{"formula": "Ni2AuSe3", "sg": "P-3m1", "xc": "r2SCAN+SOC", "density of states within about 0.4 eV of the Fermi level [states/eV per atom]": 0.342}
{"formula": "orthorhombic magnesium cadmium sulfide MgCd2S3", "sg": "Imm2", "xc": "r2SCAN", "gap slope with pressure [meV/GPa]": 50.2, "calculated gap slope with log volume [eV]": -3.02, "calculated least direct gap slope with log volume [eV]": -3.02, "hydrostatic bulk modulus [GPa]": 60.2}